DFT results

| crystal | theory | remark | ΔE<sub>v</sub> (bottom layer relative to the top layer) [eV] |
|---|---|---|---|
| BiOBr/MgAl<sub>2</sub>Se<sub>4</sub> vdW heterojunction | r2SCAN+rVV10 with HSE06 band edges | this method failed a lab check: barrier for holes | 2.585 |